Computed values

When Cu2Ge3O8 (C2/m, No. 12) is calculated with PBEsol (remark: not the ground state; doubtful: the gap is so narrow that the bands may be crossed or inverted), the computed VBM–CBM gap is 0.04 eV.